Computed values

1. monoclinic In2BBi3 (Cm, #8): HSE06 volume 26.1 Å³ per atom
2. monoclinic InMg3Sr (P2_1/m, #11): r²SCAN plasma frequency 3.55 eV, rms Fermi velocity 5.44 ×10⁵ m/s, resistivity times mean free path 23.1 ×10⁻¹⁶ Ω m², lowest plasma frequency 2.89 eV, highest plasma frequency 4.39 eV, resistivity times mean free path along best axis 16.9 ×10⁻¹⁶ Ω m²
3. orthorhombic TaUN2 (Pnma, #62): r²SCAN nearest neighbours (Ta–N) 2.15 Å, nearest neighbours (U–N) 2.36 Å
4. tetragonal Al2AgLa3 (P4/mmm, #123): r²SCAN (remark: metallic, and in good metals electrons carry most of the heat) bulk over shear modulus 1.98, longitudinal sound speed 3.83 km/s, transverse sound speed 2.10 km/s, mean sound speed 2.34 km/s, Debye temperature 231 K, minimum lattice thermal conductivity 0.49 W/(m K)
5. trigonal Ir2RhO6 (P321, #150): r²SCAN net spin moment (with spin-orbit coupling) 0.76 μB per formula unit
6. tetragonal PtIr2Ti3 (P4/mmm, #123): PET-OMAD-S (machine-learned potential) elastic constant C44 80.04 GPa, Poisson's ratio (Hill average) 0.341, longitudinal speed of sound in a polycrystal 4.840 km/s, transverse speed of sound in a polycrystal 2.380 km/s, elastic Debye temperature 324.3 K
7. tetragonal Al2SbP (I-42d, #122): r²SCAN density 3.49 g/cm³, energy above competing phases 39 meV/atom, cohesive energy 3.75 eV/atom
8. monoclinic BaBOF3 (P2_1/c, #14): HSE06 lattice constant a 4.691 Å, lattice constant b 15.56 Å, lattice constant c 4.405 Å
9. LaAuS2 (Pmma), (001) surface, 17.3 Å film: MS1 (remark: doubtful: it includes the strain energy of another functional's geometry) surface energy 0.26 J/m²
10. orthorhombic ZnCa2P2 (Cmc2_1, #36): r2SCAN + SOC valence spin splitting 0.00 meV, valence spin splitting coefficient α 0.05 eV Å, conduction spin splitting 0.00 meV
11. tetragonal TaZrLuO6 (P4_2nm, #102): PBEsol lowest optical phonon at the zone centre (negative if imaginary) 63.44 cm⁻¹, mean electronic relative permittivity 5.070, long-wavelength refractive index (mean over directions) 2.252, birefringence (extraordinary less ordinary index) 0.111
12. monoclinic Ti2CsCl7 (P2_1/m, #11), at 600 K: r2SCAN+U+rVV10 median speed (heat carriers along the worst direction) 1.1 km/s, median lifetime (heat carriers along the worst direction) 3.5 ps
13. orthorhombic ZrGeTeSe3 (Cmc2_1, #36): r2SCAN+rVV10 quadrupole coupling size (Ge) 63.0 MHz, highest NQR line (Ge) 10.5 MHz, field gradient Vzz (Te) 81.6 ×10²¹ V/m², field gradient's asymmetry (Te) 0.02
14. orthorhombic Sn2Rh3Ge (Cmcm, #63): r²SCAN shear modulus 50.8 GPa, Young's modulus 138 GPa, Poisson ratio 0.35, density 9.67 g/cm³, hydrostatic bulk modulus 157 GPa, universal anisotropy index 3.0
15. tetragonal Pt5MnAs (P4/mmm, #123): r²SCAN field gradient Vzz (Mn) -0.05 ×10²¹ V/m², field gradient's asymmetry (Mn) 0.00, quadrupole coupling size (Mn) 0.423 MHz, highest NQR line (Mn) 0.127 MHz, field gradient Vzz (As) 2.94 ×10²¹ V/m², field gradient's asymmetry (As) 0.00
16. hexagonal V6BP2 (P-62m, #189): r²SCAN plasma frequency 2.13 eV, rms Fermi velocity 1.90 ×10⁵ m/s, resistivity times mean free path 22.9 ×10⁻¹⁶ Ω m², lowest plasma frequency 2.07 eV, highest plasma frequency 2.23 eV, resistivity times mean free path along best axis 20.5 ×10⁻¹⁶ Ω m²